## Mg2Ga3AlO8 in R3m, No. 160
DFT (PBEsol) results
polarization-averaged long-wavelength refractive index: 1.918
ne − no: -0.050

## Hg2InAlI4 in P1, No. 1
DFT (r2SCAN) results
polarization-averaged long-wavelength refractive index: 2.275